Simulation summary

MgFeF6 (P-1, no. 2) / r²SCAN+U / isochoric specific heat at 298 K: 0.840 J/(g K)
Ca2(CN2)F2 (P-3m1, no. 164) / r²SCAN / isochoric specific heat at 298 K: 0.839 J/(g K)
CuPS3 (P42/mnm, no. 136) / r²SCAN / isochoric specific heat at 298 K: 0.560 J/(g K)
C6H8CdN10O2 (Fdd2, no. 43) / r²SCAN+rVV10 / isochoric specific heat at 298 K: 0.779 J/(g K)
CaZnCo2F8 (Cmmm) / r²SCAN+U / isochoric specific heat at 298 K: 0.689 J/(g K)
BaAl2O(BO3)2 (R32, no. 155) / r²SCAN / isochoric specific heat at 298 K: 0.576 J/(g K)
Zn2SiF8 (C2/m, no. 12) / r²SCAN / isochoric specific heat at 298 K: 0.692 J/(g K)
orthorhombic La2TiO5 / r²SCAN / isochoric specific heat at 298 K: 0.395 J/(g K)
MgAgP (F-43m, no. 216) / r²SCAN / isochoric specific heat at 298 K: 0.426 J/(g K)
FeB4O7 (P21/m, no. 11) / r²SCAN+U / isochoric specific heat at 298 K: 0.716 J/(g K)
Pd(AsF6)2 (P-1, no. 2) / r²SCAN+rVV10 / isochoric specific heat at 298 K: 0.596 J/(g K)
La4N2S3 (C2/m) / r²SCAN+rVV10 / isochoric specific heat at 298 K: 0.296 J/(g K)